Calculated properties

Ti3AuAl2 (Cmmm), (010) surface plane, 17.6 Å thick film
functional: r2SCAN
average nearest-neighbor distance: 2.747 angstrom
separation of the film's two opposite outermost atomic planes: 15.73 angstrom
minimum interatomic distance: 2.722 angstrom